First-principles data

r2SCAN+U run on KGdCuO₃ (C2/m) finished: lowest optical vibration at Γ = 99 cm⁻¹